Calculated properties

We ran PET-OMat-S (machine-learned potential) on Ga substituting for Zn in Ag2ZnCl4 (I-4) (1 in 5) and found that its substitution energy is 1.06 eV.
When NaCu$_{2}$H$_{3}$S$_{2}$O$_{10}$ (No. 12) is calculated with r2SCAN meta-GGA, the energy above hull is 0.0 meV/atom, the cohesive energy is 4.12 eV/atom and the density is 3.52 g/cm³. As measured, it has a density of 3.49 g/cm³ (natrochalcite).
When CsRbFe$_{2}$Cl$_{8}$ (No. 12) is calculated with r2SCAN+U+rVV10, the mean electron mass is 42.00 m_e.
When TiNiPd$_{2}$ (No. 123) is calculated with DFT (PBEsol), the bulk modulus is 209 GPa.
We ran r2SCAN meta-GGA on Al$_{2}$VO$_{5}$ (No. 15) and found that its volume is 9.2 Å³/atom.
When a neutral gold vacancy (VAu) in Mg$_{2}$RhAu (No. 225) (32 atoms/cell) is calculated with DFT (PBEsol), the density of states within about 0.4 eV of the Fermi level is 0.379 states/eV per atom.
We ran r2SCAN meta-GGA on Sr$_{2}$CoGa$_{6}$ (No. 12) and found that its log moment slope with log volume is 1.92 and its hydrostatic bulk modulus is 41.9 GPa.
We ran rVV10 on Sb$_{2}$AsS$_{2}$ (No. 12) ((100)-plane biaxial strain: +4.5%, cell clamped out of plane) and found that its energy relative to the unstrained cell is 26.21 meV/atom and its mean in-plane stress, positive in tension is 3.226 GPa.
When Rh$_{4}$Pt$_{2}$Sn$_{2}$B (No. 139) is calculated with r2SCAN meta-GGA, the nearest neighbours (Rh–B) is 2.06 Å, the nearest neighbours (Pt–B) is 2.08 Å and the nearest neighbours (Rh–Sn) is 2.85 Å.
When Mo3Co (Pm-3n) is calculated with r2SCAN meta-GGA, the density is 9.94 g/cm³, the energy above competing phases is 109 meV/atom, the cohesive energy is 5.30 eV/atom and the states at Fermi level is 0.92 per eV per atom.
When the (010) face of LiBa$_{3}$Ru$_{2}$O$_{9}$ (No. 63) (Ba termination above half a plane of Li$_{2}$O$_{2}$ and 4 O) is calculated with r2SCAN meta-GGA, the surface energy is 0.67 J/m2.
When BiMn$_{2}$O$_{6}$ (No. 162) is calculated with r2SCAN+U shifted to the HSE06 gap, the calculated onset above band gap is 0.57 eV, the onset of direct absorption at 10 per μm is 1.57 eV, the direct absorption at 589 nm is 8.5 per μm and the efficiency of an ideal solar cell 0.5 μm thick by direct absorption is 17.0 %.
When amorphous Si60Al40 oxynitride with 11% N is calculated with r2SCAN+rVV10 (remark: a learned potential made the glass), the mean Born charge (Al) is 2.72 e, the mean Born charge (N) is -2.02 e, the mean Born charge (O) is -1.71 e and the mean Born charge (Si) is 3.16 e.
We ran r2SCAN meta-GGA on Ag$_{6}$Zn (No. 166) and found that its plasma frequency is 8.52 eV, its rms Fermi velocity is 13.0 ×10⁵ m/s, its resistivity times mean free path is 9.10 ×10⁻¹⁶ Ω m², its lowest plasma frequency is 8.21 eV, its highest plasma frequency is 8.67 eV and its resistivity times mean free path along best axis is 8.81 ×10⁻¹⁶ Ω m².
We ran r2SCAN+U on NiGe(BO$_{3}$)$_{2}$ (No. 148) and found that its field gradient Vzz (O) is -9.73 ×10²¹ V/m², its field gradient's asymmetry (O) is 0.60, its quadrupole coupling size (O) is 6.02 MHz and its highest NQR line (O) is 1.70 MHz.
We ran r2SCAN+rVV10 with HSE06 band edges on the HfB$_{2}$ (10$\bar{1}$1)/Cu$_{2}$ZnSiTe$_{4}$ (103) interface (remark: this method failed a lab check: a barrier's change between two metals on one substrate) and found that its electron barrier is 0.511 eV and its hole barrier is 0.367 eV.